Computed values

| Compound | Space group | Case | Functional | Average Cs 3d5/2 binding energy in the initial-state approximation [eV] | Range of initial-state Cs 3d5/2 binding energies across sites [eV] |
|---|---|---|---|---|---|
| CsBiO2 | C2/c | element: Cs | r²SCAN, initial state alone | 722.52 | 0.00 |